DFT results

Q: What does r²SCAN give for MoTi$_{2}$P$_{2}$ (space group No. 127)?
A: The unit cell volume (Z = 2) is 141.0 Å³.

Q: What does GGA-PBE give for Hg2PBr (space group R3m)?
A: The conventional cell volume (hexagonal axes, 12 atoms) is 380.6 Å³.

Q: What does PET-MAD-S 1.6 (machine-learned potential) give for Bi$_{3}$In$_{6}$Te$_{2}$Se (space group No. 12)?
A: The volume of the conventional unit cell is 707.2 Å³ and the number of atoms in the cell is 24.

Q: What does PET-OMat-S (machine-learned potential) give for RbNa2Bi (space group Pmmn)?
A: The unit-cell volume is 319.7 Å³ and the number of formula units Z is 2.